{"compound": "La8ZnSi2", "space_group": "C2/m", "method": "r²SCAN", "energy above hull [meV/atom]": 53, "cohesive energy [eV/atom]": 4.18, "states at Fermi level [per eV per atom]": 1.00, "unenhanced Sommerfeld coefficient [mJ/(mol K²)]": 25.9, "density [g/cm³]": 6.21}
{"compound": "Sr2AlNbO6", "space_group": "Fm-3m", "method": "r²SCAN", "isochoric heat capacity (50 K) [J/(mol K)]": 30, "isochoric heat capacity (100 K) [J/(mol K)]": 82, "isochoric heat capacity (200 K) [J/(mol K)]": 154, "isochoric heat capacity (298 K) [J/(mol K)]": 192, "isochoric heat capacity (600 K) [J/(mol K)]": 231, "isochoric heat capacity (1000 K) [J/(mol K)]": 243}